{"compound": "Cs₃NpCl₆", "space_group": "#12", "method": "r2SCAN+U", "m(Np) [Bohr magnetons]": 3.70}
{"compound": "La2Ni3IrGe4", "space_group": "P-4m2", "method": "r²SCAN", "m(Ir) [Bohr magnetons]": 0.15}
{"compound": "CrFe₇", "space_group": "#139", "method": "r²SCAN", "m(Cr) [Bohr magnetons]": -2.63}
{"compound": "YbPdO₃", "space_group": "#63", "method": "r²SCAN", "m(Yb) [Bohr magnetons]": 0.76, "m(Pd) [Bohr magnetons]": -0.43}
{"compound": "RbCaCrO₄", "space_group": "#11", "method": "r2SCAN+U", "m(Cr) [Bohr magnetons]": 0.76}
{"compound": "barium hexafluoroiridate(IV)", "space_group": "#148", "method": "r²SCAN", "m(Ir) [Bohr magnetons]": 0.51}
{"compound": "Rb3ZrSb2Te6", "space_group": "C2/m", "method": "r2SCAN+rVV10", "m(Zr) [Bohr magnetons]": 0.52, "m(Sb) [Bohr magnetons]": 0.09}
{"compound": "Sr₂La₃Co₄FeO₁₅", "space_group": "#160", "method": "r2SCAN+U", "m(Fe) [Bohr magnetons]": 3.60}